At the DFT (r2SCAN) level, ZrRh7 intermetallic in Fm-3m shows an unscreened free-carrier plasma energy ħω_p of 6.88 eV, a first (lowest) plasmon energy of 9.67 eV, a quasi-static Q_LSPR (−ε1/ε2) at 633 nm of 1.0, a solar absorptance αs (opaque) of 23 %, a visible light transmission (VLT) through a 10 nm film of 16 % and an average imaginary part of the interband relative permittivity (800–2500 nm) of 77.

At the hybrid DFT (HSE06) level, Ti3Mo in Immm (on the lattice of V3Mo) shows a calculated Eg of 0.00 eV.

According to DFT (r2SCAN), the lanthanum cerium yttrium phosphide LaCe2YP4 in P2/m has a saturation magnetisation μ_0M_s of 0.097 T and a spin polarization at EF of 83 %.

At the r²SCAN+rVV10 level, ReCO4N3H6 in P-1 shows a pressure coefficient of the band gap dE_g/dP of -133 meV/GPa, a calculated V(dE_g/dV) of 2.52 eV, a calculated direct-gap volume deformation potential aV of 2.48 eV and a B of 19.0 GPa.

According to DFT (r2SCAN), the chromium rhodium silicide Cr3Rh4Si in I4/mmm has a DOS at the Fermi level of 0.71 per eV per atom.

At the r²SCAN with HSE06 band edges level, an oxygen vacancy in ZnGa3ON3 in P1 (lattice site 1a (0.48 0.48 0.7), host decomposition products as atomic reservoirs) (remark: further charges may be stable) shows a defect formation energy E^f for a mid-gap Fermi level of 1.55 eV.

At the hybrid DFT (HSE06) level, the potassium sodium gallium hydride KNa2GaH6 in Fm-3m shows a mean atomic volume of 14.5 Å3/atom.

According to DFT-PBEsol, the (100) face of RuCo2Ni3Al6 intermetallic in P2/m (film thickness 12.1 Å) has a ⟨dNN⟩ of 2.447 Å, a film thickness (nucleus to nucleus) of 10.34 Å and a minimum interatomic distance of 2.397 Å.

According to DFT (r2SCAN), a neutral H interstitial in IrPdSi in F-43m (48-atom cell, from the pure elements) has a defect formation enthalpy ΔHf of 0.59 eV.

According to r²SCAN+rVV10, the orthorhombic PdF4(110)/trigonal MgAl2C2(0001) interface has an ideal work of separation (W_sep) of 3.64 J m⁻² and a shortest interfacial contact distance of 1.68 Å.

At the DFT (r2SCAN) level, In4NAs3 in Amm2 (-2.25% biaxial strain in the (001) plane, other dimensions held) (remark: without LO-TO splitting) shows a maximum zone-center phonon frequency (no LO-TO splitting) of 462 cm^-1.

At the r²SCAN+rVV10 level, LiPtBr4 in P21/c shows a NN Pt–Br separation of 2.48 Å and a NN Li–Br separation of 2.66 Å.

At the DFT (r2SCAN) level, MgRh4Zn2Sn in P4/mmm shows an electric field gradient Vzz at Mg of -0.08 ×10²¹ V/m², an EFG asymmetry parameter η at the Mg site of 0.00, a modulus of the magnesium nuclear quadrupole coupling e²Qq/h of 0.393 MHz, a highest pure quadrupole resonance frequency of magnesium of 0.118 MHz, an electric field gradient Vzz at Rh of 1.63 ×10²¹ V/m² and an EFG asymmetry parameter η at the Rh site of 0.68.

According to r²SCAN+U, Dy2NiMnO6 double perovskite has a Nv at room temperature of 6.7e+19 cm⁻³, an energy separation to the next valence band of the same spin of 0.00 eV and an absolute energy difference between the majority- and minority-spin VBMs of 0.41 eV.

At the r²SCAN + spin-orbit coupling level, OsSbS in P2_1/c shows a magnitude of the valence-band spin splitting of 0.00 meV, a spin-splitting parameter α of the valence band of 0.00 eV Å, a spin-splitting energy ΔE (CB) of 0.00 meV and a conduction-band spin-splitting coefficient α of 0.00 eV Å.

According to HSE06, corrected for spin-orbit coupling, Ba4Au3Ge20 in Pm-3n has a heat of formation of -0.34 eV/atom.

According to hybrid DFT (HSE06), Rb3K3TeS2Se3 in R3 (under uniaxial strain of +1.5% in the [1-100] direction) has a mean atomic volume of 38.0 Å3/atom.

According to DFT (r2SCAN), Ca5MgZn6 in Immm has an ε2 at 0.5 eV excluding the intraband (Drude) term of 91, an ε2 at 0.75 eV excluding the intraband (Drude) term of 32, an ε2 at 1 eV excluding the intraband (Drude) term of 17, an ε2 at 1.25 eV excluding the intraband (Drude) term of 11, an ε2 at 1.5 eV excluding the intraband (Drude) term of 8.3 and an ε2 at 2 eV excluding the intraband (Drude) term of 9.3.

According to DFT (r2SCAN), Ir2CuAl8 in Immm (remark: metallic, and in good metals electrons carry most of the heat) has a K/G of 2.15, a longitudinal wave velocity of 5.86 km s⁻¹, a transverse wave speed cT of 3.14 km s⁻¹, an average acoustic velocity of 3.51 km s⁻¹, a θD of 424 K and an amorphous limit of the lattice thermal conductivity of 1.1 W/(m·K).

According to r²SCAN+rVV10 and r²SCAN, Ag2ZnSiTe4 in I-4 has an electron Fröhlich coupling constant of 0.157, an e⁻ polaron binding energy of 3.6 meV, an effective mass of the electron polaron of 0.12 m0, a Fröhlich α (holes) of 0.264, a polaronic binding energy of a hole of 6.0 meV and an averaged LO-phonon energy ELO of 23 meV.

At the DFT (r2SCAN) level, a (0001)-oriented erbium oxyselenide surface in P-3m1 (top layer O, then Er, from the bulk band edges) (remark: 4f levels left out) shows a surface ionization potential of 4.74 eV.

At the r²SCAN+rVV10 level, Tl2CeSb2Se6 in C2/m shows a formation energy relative to the convex hull of 49 meV/atom, a crystal binding energy relative to isolated atoms of 3.56 eV/atom, a volumetric mass density of 6.22 g/cm3 and a formation enthalpy with spin-orbit coupling of -0.728 eV/atom.

At the rSCAN level, the tungsten nickel phosphide WNiP in P-62m (under uniaxial strain of -2.4% in the [0001] direction) shows a N(E) within ~0.2 eV of EF of 0.669 states/eV per atom.

At the r²SCAN+rVV10 level, Sn4SiTe6 in Cc shows a me* (DOS) of 2.4 m0, a 300 K effective density of conduction-band states NC of 9.5e+19 cm⁻³, an energy separation to the next conduction band of 0.00 eV, an effective hole mass of 0.32 m0, a density-of-states mass md* for holes of 0.86 m0 and a Nv at room temperature of 2e+19 cm⁻³.

According to DFT (r2SCAN), the cerium gold oxide CeAuO in P4/nmm has an abs(m_spin) on Ce (SOC) of 0.77 μB and a total spin magnetic moment with spin-orbit coupling of 0.87 μB per formula unit.

At the optB86b-vdW level, Sc2ZrPd in P4/mmm (+0.5% biaxial strain in the (001) plane) shows an avg. Fermi velocity vF of 2.943 10⁵ m/s.

According to r²SCAN+U, the manganese chromium oxide Mn3CrO6 in R-3 has a Nv at room temperature of 2.4e+20 cm⁻³, an energy separation to the next valence band of the same spin of 0.07 eV and an absolute energy difference between the majority- and minority-spin VBMs of 1.57 eV.

At the r²SCAN shifted to the HSE06 gap + spin-orbit coupling level, the cesium yttrium magnesium iodide CsYMgI6 in P312 shows a refractive index n (λ → ∞) of 1.87, a clamped-ion dielectric permittivity ε(∞) of 3.50, a real refractive index (589 nm) of 1.93, an optical anisotropy Δn in the long-wavelength limit of 0.026, a refractive-index anisotropy at 589 nm of 0.035 and an Abbe's number of 19.

According to r²SCAN+rVV10, Rb3La2NpSe6 in C2/m has a hole effective mass along the a axis of 2.9 m0, an effective hole mass parallel to b of 3.0 m0 and a mh* (⊥ ab plane) of 31 m0.

At the PBE0 level, Ga4BPAs4 in Imm2 shows a calculated Eg of 1.65 eV.

At the r²SCAN+U level, the scandium neptunium plutonium oxide Sc2NpPuO8 in Cmmm shows a formation energy relative to the convex hull of 72 meV/atom and a volumetric mass density of 7.25 g/cm3.

At the DFT (r2SCAN) level, the (001) face of La2RhGa intermetallic in P2_1/m (top layer La, then Ga) shows a work function Φ of 2.43 eV.